When Hg5 Tm1 [Cmmm] is calculated with r²SCAN with the coupling to phonons, the electronic heat capacity coefficient γ$_{el}$ (r2SCAN functional) is 11.22 mJ/(mol K²).
When Sn2 Te3 [P$\bar{3}$m1] is calculated with r²SCAN with the coupling to phonons, the electronic heat capacity coefficient γ$_{el}$ (r2SCAN functional) is 9.34 mJ/(mol K²).
When Nb2W3Mo4 [P-3m1] is calculated with r²SCAN with the coupling to phonons, the electronic heat capacity coefficient γ$_{el}$ (r2SCAN functional) is 11.78 mJ/(mol K²).
We ran r²SCAN with the coupling to phonons on Sc2 Se3 Y1 [P$\bar{3}$m1] and found that its electronic heat capacity coefficient γ$_{el}$ (r2SCAN functional) is 17.31 mJ/(mol K²).